compound; symmetry; functional; unit cell volume (6 atoms) [Å³]
In2AlAs2Sb; No. 156; PBEsol; 170.9